Simulation summary

Crystal & Method & Ideal work of separation (unrelaxed) [J m-2] & Monolayer–substrate separation [Å] & Work function Φ of the contact [eV] & Change in vacuum level upon adsorption of the 2D material [eV] \\
\hline
monolayer MoSi2N4 on PtTe & r2SCAN+rVV10 & 0.301 & 3.512 & 4.759 & -0.175 \\
monolayer MoSi$_2$N$_4$ on an Au(100) electrode & r2SCAN+rVV10 & 0.486 & 3.11 & 5.14 & -0.766 \\